{"compound": "KNaTaCl6", "space_group": "P-31c", "method": "r²SCAN+rVV10", "valence band effective density of states Nv at 300 K [cm⁻³]": 1.5e+20, "valence-band separation Ev1 − Ev2 within the VBM spin channel [eV]": 0.00}
{"compound": "C₈H₆Br₂HgN₄", "space_group": "P2₁/c, no. 14", "system": "conduction-band electrons", "method": "r²SCAN+SOC", "Seebeck coefficient at 300 K and a carrier concentration of 1e+18 cm⁻³ [μV/K]": -677, "Seebeck coefficient at 300 K and a carrier concentration of 1e+19 cm⁻³ [μV/K]": -478, "Seebeck coefficient at 300 K and a carrier concentration of 1e+20 cm⁻³ [μV/K]": -279, "Seebeck coefficient at 300 K and a carrier concentration of 1e+21 cm⁻³ [μV/K]": -77}